When the (100) surface of Ta2Pd4Au3 [C2/m] (8.4 Å film) is calculated with HSEsol, the work function Φ is 4.11 eV.

When dhcp lanthanum metal (101̄0) [P6₃/mmc] (La-terminated, with 2 La beneath) is calculated with DFT-r2SCAN, the work function Φ is 3.08 eV. When La (P63/mmc) is measured, the work function is 3.4 eV (polycrystal, preferred literature value).

When HoCoGe₂ (110) [Cmcm] (Ho-terminated, with Ge beneath) is calculated with DFT-r2SCAN, the work function Φ is 3.55 eV.

We ran DFT-r2SCAN on the (10-11) surface of Ca3AuAl3Si2 [P-62m] (ending in Al over Ca) and found that its work function Φ is 3.31 eV.

We ran DFT-r2SCAN on Ti₂Pd₂InBi (211) [I4̄2d] (Pd-terminated, with TiBi and Pd beneath) and found that its work function Φ is 4.08 eV.

When Ta₇Ru₆B₈ (101̄0) [P6/m] is calculated with r2SCAN+rVV10, the work function Φ is 4.30 eV.

When the (011) surface of Mg2MnPd6 [Pnma] is calculated with DFT-r2SCAN, the work function Φ is 4.51 eV.

When WRuSi (112) [Pnma] is calculated with DFT-r2SCAN, the work function Φ is 4.72 eV.

We ran DFT-r2SCAN on LaGa₂ (112̄2) [P6/mmm] and found that its work function Φ is 3.58 eV.

When YbAl₂Ge₂ (0001) [P3̄m1] (slab thickness = 13.5 Å) is calculated with r2SCAN+SOC, the work function Φ is 4.08 eV.

When Tb₂CoGa₈ (001) [P4/mmm] (terminated by 2 Ga, with TbGa beneath) is calculated with DFT-r2SCAN, the work function Φ is 4.56 eV.

We ran DFT-r2SCAN on ZrRhAg₂ (100) [I4/mmm] (slab thickness = 3.8 Å) and found that its work function Φ is 4.01 eV.